Calculated properties

Compound, Space group, Functional, Result
Mg3Y4Ag, P4/mmm, PET-MAD-S 1.6 (machine-learned potential), unit cell volume (8 atoms) 213.3 Å³; volume per atom 26.66 Å³
HfZrO4 (hafnium zirconium oxide), I41/a, PBEsol, cell volume 262.7 Å³; number of atoms in the cell 24